Calculated properties

formula & space group & case & theory & remark & result \\
\hline
Mg2Cd3SSe4 & Cm & neutral Mg vacancy (next to 3 S and 1 Se), 30-atom cell & TASK & doubtful: the moment doesn't fit the electron count, so bands are partly filled on this k-mesh & net spin magnetic moment per cell 1.577 μB; largest on-site spin moment 0.201 μB \\
CsNa2Cu3As2 & R-3m & - & r²SCAN & - & theoretical band gap 0.56 eV \\
Sc6Si2PSe3 & C2/m & - & r²SCAN & metallic, and in good metals electrons carry most of the heat & Pugh's ratio B/G 1.50; longitudinal wave velocity 6.30 km s⁻¹; shear-wave speed c_s 3.75 km s⁻¹; Debye velocity 4.15 km s⁻¹; Debye temp. 453 K; minimum lattice thermal conductivity κ_min 1.0 W/m·K \\
Y2CoRuGa & Imm2 & - & r²SCAN & - & Y 4d PDOS at E_F (states/eV/Y atom) 0.56; Co 3d PDOS at E_F (states/eV/Co atom) 0.61; Ru 4d PDOS at E_F (states/eV/Ru atom) 0.55; Ga 4s PDOS at E_F (states/eV/Ga atom) 0.036; Ga 4p PDOS at E_F (states/eV/Ga atom) 0.49 \\
Ag3Sn2Si3P6 & I-43m & holes & r2SCAN + SOC & The undoped crystal's own electrons and holes change the coefficient by 10 μV/K or more up to 10¹⁸ per cm³ at 300 K, up to 10¹⁹ at 600 K and up to 10²⁰ at 900 K, and the second set's often at heavier doping and lower temperature too. Those values, of which some even have their sign reversed, hang on the gap, and on giving electrons and holes the same relaxation time. r2SCAN usually makes a gap too narrow. HSE06 gives these bands a gap of 0.49 eV & thermoelectric power at 300 K and a carrier density of 1e+18 cm⁻³ 630 μV/K; thermoelectric power at 300 K and a carrier density of 1e+19 cm⁻³ 464 μV/K; thermoelectric power at 300 K and a carrier density of 1e+20 cm⁻³ 264 μV/K; thermoelectric power at 300 K and a carrier density of 1e+21 cm⁻³ 52 μV/K \\
Sc5Si3 & P63/mcm & Mg substituting for Sc (15-fold site), 1/20 substitution & r2SCAN+SOC & doubtful: it includes the strain energy of another functional's geometry & substitutional energy 1.14 eV \\
MnFe2Pt2Pd & P4/mmm & at the lattice parameters of MnFe2Pt2Ni & GGA-PBEsol & - & net magnetization 1.70 μB per atom \\
VMoC & P3m1 & neutral vanadium monovacancy, 27 atoms/cell & rMS-RPBEl & - & average DOS within approximately ±0.4 eV of the Fermi level 0.557 states/eV per atom \\
IrVO4(110) & Cmcm & on: cation & r2SCAN+U & with the H2O split & cation-site H2O adsorption energy -3.28 eV; relative energy of adsorption ΔE_ad(H2O) − ΔE_ad(NH3) at a surface metal or metalloid ion -1.07 eV \\
V2ZnC & P63/mmc & - & r²SCAN & - & B_0 176 GPa \\
Ti3Ta2Nb2 & C2/m & - & r²SCAN & - & Ti 3d PDOS at E_F (states/eV/Ti atom) 1.23; Ta 5d PDOS at E_F (states/eV/Ta atom) 0.93; Nb 4d PDOS at E_F (states/eV/Nb atom) 0.90 \\
Ca4Rh3 & C2/c & - & r²SCAN & - & C46 -6.0 GPa \\
Mg4Ir7As6 & Im-3m & - & PBEsol + SOC & - & intrinsic resistivity at 300 K 89.0 micro-ohm cm \\
BaMgIrZn2 & P4/mmm & - & r²SCAN & - & ρλ along the worst axis 17.2 ×10⁻¹⁶ Ω m² \\
Sc4Rh2PdSn & R-3m & - & r²SCAN & - & density of states at the Fermi level with spin-orbit coupling 0.49 per eV per atom \\
ZrPdAs & Pmmn & - & r²SCAN & - & average interband ε₂ between 800 and 2500 nm 28 \\